DFT results

Boltzmann equation in PET-MAD, on a structure that the potential relaxed and DFT didn't predicts that Ag1 Hg3 O4 Rb1 in #67 (temperature: 300) has an off-diagonal share of the lattice thermal conductivity at room temperature in an MLIP-based BTE calculation of 31 %, a MLIP-BTE ratio of four-phonon to total scattering for heat-conducting modes at room temperature of 19 % and a phonon mean free path at 50% cumulative lattice thermal conductivity at room temperature (BTE, machine-learning potential) of 2.4 nm. Boltzmann equation in PET-OMAD, on a structure that the potential relaxed and DFT didn't gives Sr2SnSe4 in Ama2 (temperature: 300) an off-diagonal share of the lattice thermal conductivity at room temperature in an MLIP-based BTE calculation of 39 %, a MLIP-BTE ratio of four-phonon to total scattering for heat-conducting modes at room temperature of 13 % and a phonon mean free path at 50% cumulative lattice thermal conductivity at room temperature (BTE, machine-learning potential) of 3.2 nm. Boltzmann equation in PET-MAD, on a structure that the potential relaxed and DFT didn't predicts that cadmium metastannate (CdSnO$_3$) in #62 (temperature: 300) has an off-diagonal share of the lattice thermal conductivity at room temperature in an MLIP-based BTE calculation of 14 %, a MLIP-BTE ratio of four-phonon to total scattering for heat-conducting modes at room temperature of 15 % and a phonon mean free path at 50% cumulative lattice thermal conductivity at room temperature (BTE, machine-learning potential) of 17.3 nm. Boltzmann equation in PET-MAD, on a structure that the potential relaxed and DFT didn't gives K1 La1 Se2 in #227 (temperature: 300) an off-diagonal share of the lattice thermal conductivity at room temperature in an MLIP-based BTE calculation of 11 %, a MLIP-BTE ratio of four-phonon to total scattering for heat-conducting modes at room temperature of 8 % and a phonon mean free path at 50% cumulative lattice thermal conductivity at room temperature (BTE, machine-learning potential) of 21.6 nm. Boltzmann equation in PET-MAD, on a structure that the potential relaxed and DFT didn't predicts that Ga2 Hf1 Pt1 Se6 in #156 (temperature: 300) has an off-diagonal share of the lattice thermal conductivity at room temperature in an MLIP-based BTE calculation of 1 %, a MLIP-BTE ratio of four-phonon to total scattering for heat-conducting modes at room temperature of 6 % and a phonon mean free path at 50% cumulative lattice thermal conductivity at room temperature (BTE, machine-learning potential) of 67.1 nm. Boltzmann equation in PET-MAD, on a structure that the potential relaxed and DFT didn't gives Cs2 Hf1 O3 in #63 (temperature: 300) an off-diagonal share of the lattice thermal conductivity at room temperature in an MLIP-based BTE calculation of 13 %, a MLIP-BTE ratio of four-phonon to total scattering for heat-conducting modes at room temperature of 20 % and a phonon mean free path at 50% cumulative lattice thermal conductivity at room temperature (BTE, machine-learning potential) of 3.3 nm. Boltzmann equation in PET-MAD, on a structure that the potential relaxed and DFT didn't predicts that O2 Rb1 Sb1 in #15 (temperature: 300) has an off-diagonal share of the lattice thermal conductivity at room temperature in an MLIP-based BTE calculation of 12 %, a MLIP-BTE ratio of four-phonon to total scattering for heat-conducting modes at room temperature of 21 % and a phonon mean free path at 50% cumulative lattice thermal conductivity at room temperature (BTE, machine-learning potential) of 8.8 nm. Boltzmann equation in PET-MAD, on a structure that the potential relaxed and DFT didn't predicts that Ba5 O9 Zr2 in #13 (temperature: 300) has an off-diagonal share of the lattice thermal conductivity at room temperature in an MLIP-based BTE calculation of 38 %, a MLIP-BTE ratio of four-phonon to total scattering for heat-conducting modes at room temperature of 7 % and a phonon mean free path at 50% cumulative lattice thermal conductivity at room temperature (BTE, machine-learning potential) of 3.9 nm. Boltzmann equation in PET-MAD, on a structure that the potential relaxed and DFT didn't predicts that Bi1 Li1 O4 Pd2 in #129 (temperature: 300) has an off-diagonal share of the lattice thermal conductivity at room temperature in an MLIP-based BTE calculation of 2 %, a MLIP-BTE ratio of four-phonon to total scattering for heat-conducting modes at room temperature of 5 % and a phonon mean free path at 50% cumulative lattice thermal conductivity at room temperature (BTE, machine-learning potential) of 79.2 nm. Boltzmann equation in PET-MAD, on a structure that the potential relaxed and DFT didn't predicts that Ba1 Na1 P1 in #216 (temperature: 300, grain: 50) has an off-diagonal share of the lattice thermal conductivity at room temperature in an MLIP-based BTE calculation of 3 %, a MLIP-BTE ratio of four-phonon to total scattering for heat-conducting modes at room temperature of 22 %, a phonon mean free path at 50% cumulative lattice thermal conductivity at room temperature (BTE, machine-learning potential) of 55.4 nm and an orientationally averaged lattice thermal conductivity κ$_{lat}$ with grain-boundary scattering (d = 50 nm, T = 300 K, ML potential, BTE) of 1.52 W/mK. Boltzmann equation in PET-MAD, on a structure that the potential relaxed and DFT didn't gives Os1 S1 Sb1 in #14 (temperature: 300) an off-diagonal share of the lattice thermal conductivity at room temperature in an MLIP-based BTE calculation of 0.0 %, a MLIP-BTE ratio of four-phonon to total scattering for heat-conducting modes at room temperature of 3 % and a phonon mean free path at 50% cumulative lattice thermal conductivity at room temperature (BTE, machine-learning potential) of 149.5 nm. Boltzmann equation in PET-MAD, on a structure that the potential relaxed and DFT didn't predicts that As1 Li1 Sr1 in #187 (temperature: 300, grain: 50) has an off-diagonal share of the lattice thermal conductivity at room temperature in an MLIP-based BTE calculation of 1 %, a MLIP-BTE ratio of four-phonon to total scattering for heat-conducting modes at room temperature of 29 %, a phonon mean free path at 50% cumulative lattice thermal conductivity at room temperature (BTE, machine-learning potential) of 14.0 nm, an a-axis lattice thermal conductivity at room temperature (BTE, machine-learned potential) of 3.70 W/mK, a lattice thermal conductivity along the b axis at room temperature from the Boltzmann transport equation with a machine-learning potential of 3.70 W/mK and a κ$_{ph}$ ∥ c (300 K, BTE, ML potential) of 4.35 W/mK. Boltzmann equation in PET-MAD, on a structure that the potential relaxed and DFT didn't gives Ba1 Cd2 P2 in #164 (temperature: 300) an off-diagonal share of the lattice thermal conductivity at room temperature in an MLIP-based BTE calculation of 1 %, a MLIP-BTE ratio of four-phonon to total scattering for heat-conducting modes at room temperature of 22 % and a phonon mean free path at 50% cumulative lattice thermal conductivity at room temperature (BTE, machine-learning potential) of 39.9 nm. Boltzmann equation in PET-MAD, on a structure that the potential relaxed and DFT didn't predicts that As1 Ba1 F1 Zn1 in #129 (temperature: 300) has an off-diagonal share of the lattice thermal conductivity at room temperature in an MLIP-based BTE calculation of 3 %, a MLIP-BTE ratio of four-phonon to total scattering for heat-conducting modes at room temperature of 7 % and a phonon mean free path at 50% cumulative lattice thermal conductivity at room temperature (BTE, machine-learning potential) of 20.0 nm. Boltzmann equation in PET-MAD, on a structure that the potential relaxed and DFT didn't predicts that CdIn2GeN4 in I-42m (temperature: 300) has an off-diagonal share of the lattice thermal conductivity at room temperature in an MLIP-based BTE calculation of 0.0 %, a MLIP-BTE ratio of four-phonon to total scattering for heat-conducting modes at room temperature of 7 %, a phonon mean free path at 50% cumulative lattice thermal conductivity at room temperature (BTE, machine-learning potential) of 228.9 nm, an a-axis lattice thermal conductivity at room temperature (BTE, machine-learned potential) of 34.63 W/mK, a lattice thermal conductivity along the b axis at room temperature from the Boltzmann transport equation with a machine-learning potential of 34.63 W/mK and a κ$_{ph}$ ∥ c (300 K, BTE, ML potential) of 31.36 W/mK. Boltzmann equation in PET-MAD, on a structure that the potential relaxed and DFT didn't predicts that Cs2 Ni1 Sb2 in #63 (temperature: 300) has an off-diagonal share of the lattice thermal conductivity at room temperature in an MLIP-based BTE calculation of 12 %, a MLIP-BTE ratio of four-phonon to total scattering for heat-conducting modes at room temperature of 27 % and a phonon mean free path at 50% cumulative lattice thermal conductivity at room temperature (BTE, machine-learning potential) of 11.4 nm. Boltzmann equation in PET-MAD, on a structure that the potential relaxed and DFT didn't gives Ge1 Pd1 S1 in #198 (temperature: 300) an off-diagonal share of the lattice thermal conductivity at room temperature in an MLIP-based BTE calculation of 1 %, a MLIP-BTE ratio of four-phonon to total scattering for heat-conducting modes at room temperature of 3 % and a phonon mean free path at 50% cumulative lattice thermal conductivity at room temperature (BTE, machine-learning potential) of 94.2 nm. Boltzmann equation in PET-MAD, on a structure that the potential relaxed and DFT didn't gives Ba2CdAs2 in Cmc21 (temperature: 300) an off-diagonal share of the lattice thermal conductivity at room temperature in an MLIP-based BTE calculation of 10 %, a MLIP-BTE ratio of four-phonon to total scattering for heat-conducting modes at room temperature of 7 % and a phonon mean free path at 50% cumulative lattice thermal conductivity at room temperature (BTE, machine-learning potential) of 21.7 nm. Boltzmann equation in PET-MAD, on a structure that the potential relaxed and DFT didn't gives Li1 O2 Ta1 in #160 (temperature: 300) an off-diagonal share of the lattice thermal conductivity at room temperature in an MLIP-based BTE calculation of 1 %, a MLIP-BTE ratio of four-phonon to total scattering for heat-conducting modes at room temperature of 16 % and a phonon mean free path at 50% cumulative lattice thermal conductivity at room temperature (BTE, machine-learning potential) of 35.2 nm. Boltzmann equation in PET-MAD, on a structure that the potential relaxed and DFT didn't gives Li2 Mg1 O3 Pd1 in #47 (temperature: 300) an off-diagonal share of the lattice thermal conductivity at room temperature in an MLIP-based BTE calculation of 2 %, a MLIP-BTE ratio of four-phonon to total scattering for heat-conducting modes at room temperature of 9 % and a phonon mean free path at 50% cumulative lattice thermal conductivity at room temperature (BTE, machine-learning potential) of 27.5 nm. Boltzmann equation in PET-MAD, on a structure that the potential relaxed and DFT didn't gives marcasite-type osmium ditelluride (temperature: 300, grain: 50) an off-diagonal share of the lattice thermal conductivity at room temperature in an MLIP-based BTE calculation of 0.0 %, a MLIP-BTE ratio of four-phonon to total scattering for heat-conducting modes at room temperature of 5 %, a phonon mean free path at 50% cumulative lattice thermal conductivity at room temperature (BTE, machine-learning potential) of 73.0 nm and an orientationally averaged lattice thermal conductivity κ$_{lat}$ with grain-boundary scattering (d = 50 nm, T = 300 K, ML potential, BTE) of 9.53 W/mK. Boltzmann equation in PET-MAD, on a structure that the potential relaxed and DFT didn't gives O4 Sb1 Sc1 in #65 (temperature: 300) an off-diagonal share of the lattice thermal conductivity at room temperature in an MLIP-based BTE calculation of 1 %, a MLIP-BTE ratio of four-phonon to total scattering for heat-conducting modes at room temperature of 4 % and a phonon mean free path at 50% cumulative lattice thermal conductivity at room temperature (BTE, machine-learning potential) of 57.1 nm. Boltzmann equation in PET-OMat, on a structure that the potential relaxed and DFT didn't gives YbCl2 in Pnnm (temperature: 300) an off-diagonal share of the lattice thermal conductivity at room temperature in an MLIP-based BTE calculation of 8 %, a MLIP-BTE ratio of four-phonon to total scattering for heat-conducting modes at room temperature of 20 % and a phonon mean free path at 50% cumulative lattice thermal conductivity at room temperature (BTE, machine-learning potential) of 9.5 nm. Boltzmann equation in PET-OMat, on a structure that the potential relaxed and DFT didn't predicts that Li4SmCu2As3 in R3m (temperature: 300) has an off-diagonal share of the lattice thermal conductivity at room temperature in an MLIP-based BTE calculation of 5 %, a MLIP-BTE ratio of four-phonon to total scattering for heat-conducting modes at room temperature of 13 % and a phonon mean free path at 50% cumulative lattice thermal conductivity at room temperature (BTE, machine-learning potential) of 18.0 nm.